Calculated properties

formula; symmetry; theory; result
LuZrTi4Co6; I4/mmm, No. 139; DFT (r2SCAN); "volume of the unit cell (Z = 2) 348.3 Å³; volume per atom 14.51 Å³"
Mn3O2F6; Pc, No. 7; r²SCAN+U; "volume of the unit cell 249.9 Å³; number of atoms in the cell 22"